Simulation summary

| Crystal | Symmetry | Theory | Volume of the unit cell [Å³] | Number of atoms in the cell |
|---|---|---|---|---|
| Sc4ZrO4 | No. 87 | DFT-PBEsol | 219.1 | 18 |